Computed values

| Compound | Space group | Method | Result |
|---|---|---|---|
| InCmCl6 | C2 | r2SCAN+rVV10 | electron effective mass at 8° from [101] 1.1 m_e; me*[010] 1.5 m_e; electron effective mass at 12° from [10−1] 2.5 m_e |
| Ba2NdRuO6 | C2/m | r2SCAN | electron effective mass perpendicular to the bc plane 0.59 m_e; electron effective mass along the c axis 1.1 m_e; me*[010] 1.2 m_e |
| Ca3Ce2TiAs6 | C2/m | r2SCAN | electron effective mass at 6° from [101] 1.3 m_e; me*[010] 1.8 m_e; electron effective mass at 6° from [10−1] 2.6 m_e |
| BaIrSbO6 | P312 | r2SCAN | me* in the ab plane 20 m_e |
| NpNBr | R-3m | r2SCAN+rVV10 | me* in the ab plane 0.82 m_e |
| KAlVCl6 | P-31c | r2SCAN+U+rVV10 | me* in the ab plane 46 m_e |
| Ba2ScPaS6 | P2_1/c | r2SCAN+rVV10 | me*[010] 18 m_e; me* at 5° from the (100) plane normal 21 m_e; me* (5° from [001]) 22 m_e |
| C22H18Ag4N4O8 | P-1 | r2SCAN+rVV10 | electron mass parallel to the a-axis 4.0 m_e |
| Na2ScPuO6 | R-3 | r2SCAN | me* in the ab plane 4.0 m_e; electron effective mass along the c axis 6.6 m_e |
| gold(III) chloride (AuCl3) | P2_1/c | r2SCAN+rVV10 | conduction-band effective mass at 7° from the a axis 1.3 m_e; electron effective mass at 7° from the normal to the ab plane 4.9 m_e; me*[010] 7.3 m_e |
| KBiHgBr6 | P312 | r2SCAN+rVV10 | me* in the ab plane 0.76 m_e; electron effective mass along the c axis 0.64 m_e |
| zirconium dichloride (ZrCl2) | P-1 | r2SCAN+rVV10 | electron effective mass me* (5° off the b-axis) 1.3 m_e; electron effective mass at 23° from the normal to the ab plane 9.7 m_e; me* at 4° from the (100) plane normal 32 m_e |
| CsLiThTe3 | Cmcm | r2SCAN+rVV10 | electron mass parallel to the a-axis 0.40 m_e; electron effective mass along the c axis 1.4 m_e; me*[010] 1.5 m_e |
| Li3CuO3 | P4_2/mnm | r2SCAN | me* in the ab plane 1.2 m_e; electron effective mass along the c axis 5.9 m_e |
| Rb2Mg(SeO3)2 | R-3m | r2SCAN | me* in the ab plane 1.8 m_e; electron effective mass along the c axis 16 m_e |
| RbNdCr2O8 | P-3m1 | r2SCAN | me* in the ab plane 1.6 m_e; electron effective mass along the c axis 7.6 m_e |
| KBi(CO3)2 | C2/c | r2SCAN | me* at 6° from the (100) plane normal 1.4 m_e; me* (6° from [001]) 2.1 m_e; me*[010] 3.4 m_e |
| CaPbMo2O8 | P-3m1 | r2SCAN | me* in the ab plane 1.2 m_e; electron effective mass along the c axis 16 m_e |
| TlPbDyCl6 | P-31c | r2SCAN+rVV10 | me* in the ab plane 1.4 m_e; electron effective mass along the c axis 3.6 m_e |
| Ag3(PF6)Br2 | C2/m | r2SCAN | electron effective mass at 22° from the normal to the ab plane 0.40 m_e; me*[010] 0.49 m_e; electron effective mass at 4° from [10−1] 0.57 m_e |
| βII-lithium cobalt silicate | - | r2SCAN+U | electron mass parallel to the a-axis 12 m_e; electron effective mass along the c axis 21 m_e |
| CdCrPa2O8 | I-4 | r2SCAN | me* in the ab plane 6.3 m_e; electron effective mass along the c axis 13 m_e |
| VSbF10 | P-1 | r2SCAN+rVV10 | electron mass parallel to the a-axis 6.5 m_e |
| Ba6Lu2W3O18 | R-3m | r2SCAN | me* in the ab plane 1.2 m_e |